First-principles data

Formula	Space group	Theory	Remark	Result
triclinic lithium silver gold phosphide (Li2AgAuP4)	P1, #1	PBEsol0	-	cell volume 137.6 Å³; number of formula units Z 1
tetragonal barium monoferrite (BaFe2O4)	I-4, #82	DFT-PBE	-	cell volume (Z = 2) 244.3 Å³
PbHg2ZnSe4	R3m	PET-OMAD-S (machine-learned potential)	-	cell volume (hexagonal axes) 696.7 Å³; number of formula units Z 3
tetragonal ruthenium vanadium oxide (RuVO5)	P4/n, #85	r2SCAN+U	-	cell volume 163.8 Å³; number of atoms in the cell 14
Mg4ZnSeTe4	I-4m2	DFT-PBEsol	-	cell volume 614.7 Å³; number of atoms in the cell 20
cubic protactinium mononitride (PaN)	Fm-3m, #225	DFT-r2SCAN	-	cell volume (Z = 4) 121.0 Å³
MgSc2Zr4O12	P-1	DFT-r2SCAN	-	cell volume (19 atoms) 219.8 Å³
L12 Pt3Ag	-	DFT-r2SCAN	-	cell volume (4 atoms) 62.67 Å³; volume per atom 15.67 Å³
AgSbTe2	Amm2	PET-MAD-S 1.6 (machine-learned potential)	-	cell volume 222.9 Å³; number of formula units Z 2
tetragonal manganese aluminum (MnAl)	P4/mmm, #123	DFT-r2SCAN	doubtful	cell volume 27.80 Å³; number of atoms in the cell 2; volume per atom 13.90 Å³
YRh2Al2	I4/mmm	DFT-HSE06	-	cell volume (10 atoms) 176.1 Å³
monoclinic magnesium cadmium zinc oxide (MgCd2Zn3O6)	Cm, #8	DFT-r2SCAN	-	cell volume (Z = 2) 317.9 Å³; volume per atom 13.24 Å³
MoMnNi2	P4/mmm	DFT-PBE	not the ground state	cell volume 50.63 Å³; number of formula units Z 1
orthorhombic PbHgSTe	Pmm2, #25	DFT-HSE06	-	cell volume 284.7 Å³; number of atoms in the cell 8
NaCl-type gallium mononitride	-	DFT (LDA)	-	cell volume (8 atoms) 74.57 Å³; volume per atom 9.321 Å³
tetragonal LiAg2PSe4	I-42m, #121	PET-OMAD-S (machine-learned potential)	-	cell volume (Z = 2) 383.7 Å³
trigonal calcium zinc oxide (CaZn7O8)	P3m1, #156	rigid-ion Morse (force field)	-	cell volume 197.3 Å³; number of formula units Z 1
Hf3W3Zr2C4	P3m1	SevenNet-l3i5 (machine-learned potential)	-	cell volume (12 atoms) 185.4 Å³
orthorhombic gallium oxide bromide (GaOBr)	Pmmn, #59	DFT-r2SCAN	-	cell volume 109.4 Å³; number of atoms in the cell 6
C14 zirconium dialuminide	P63/mmc, #194	revPBE+D3	-	cell volume 202.2 Å³; number of atoms in the cell 12
SiSn	P4122	GFN1-xTB (tight binding)	-	cell volume 214.3 Å³; number of formula units Z 4
trigonal Co2Pd intermetallic	P-3m1, #164	MEAM (force field)	-	cell volume 37.37 Å³; number of atoms in the cell 3; volume per atom 12.46 Å³
CoAl12	Im-3	DFT-r2SCAN	-	cell volume 407.9 Å³; number of atoms in the cell 26; volume per atom 15.69 Å³
trigonal zirconium hafnium gallium carbide (ZrHfGaC)	P3m1, #156	MACE-MPA-0 (machine-learned potential)	-	cell volume (16 atoms) 267.7 Å³